First-principles data

r²SCAN+D3(BJ)-ATM predicts that FrScSe2 [#166] has a unit-cell volume (hexagonal axes) of 355.7 Å³ and a number of atoms in the cell of 12.
N12 predicts that MnFeAgAl3 [#139] has a conventional cell volume of 318.8 Å³ and a number of atoms in the cell of 24.
DFT-r2SCAN predicts that RbKTeSe2 [#14] has a unit cell volume of 687.2 Å³ and a number of formula units Z of 4.
SevenNet-l3i5 (machine-learned potential) gives LuYNi4Si4 [C2/m] a volume of the conventional unit cell (20 atoms) of 295.1 Å³.
vdW-DF3-opt2 predicts that Zn3Ge [#221] has a cell volume (4 atoms) of 63.44 Å³.
DFT-r2SCAN gives NbCo4Ga3 [Im-3m] a unit cell volume (Z = 2) of 200.8 Å³.
DFT-r2SCAN gives PaPtSi [#164] a volume of the unit cell (6 atoms) of 118.5 Å³ and a volume per atom of 19.75 Å³.
r²SCAN+D3(BJ) gives ZnCuO2 [#123] a unit cell volume (4 atoms) of 37.34 Å³.
PET-OMat-S (machine-learned potential) predicts that BeCu2 [#139] has a conventional cell volume (Z = 2) of 62.20 Å³ and a volume per atom of 10.37 Å³.
PBEsol+SOC gives magnesium polonide [#216] a cell volume V of 295.7 Å³ and a number of formula units Z of 4.
DFT-r2SCAN gives Ag3Al5 [#25] a cell volume V of 131.4 Å³ and a number of atoms in the cell of 8.
PBE+rVV10L gives AlN [P63/mmc] a unit cell volume of 62.63 Å³ and a number of atoms in the cell of 4.
DFT-r2SCAN gives Sm3Bi5 [#139] a volume of the unit cell of 510.6 Å³ and a number of atoms in the cell of 16.
PBEsol+D3(BJ) predicts that AlAsSiSe [#156] has a volume of the conventional unit cell (4 atoms) of 89.52 Å³.
DFT-PBEsol gives PdCo [P3m1] a unit cell volume of 203.4 Å³ and a number of formula units Z of 8.
r²SCAN+rVV10 gives Y2SnTe [#141] a volume of the unit cell (Z = 4) of 474.2 Å³ and a volume per atom of 29.64 Å³.